Simulation summary

crystal; symmetry; case; functional; computed band gap [eV]
Pd₈AgAu; P2/m; at the lattice parameters of Cu₈AgAu; DFT-r2SCAN; 0.00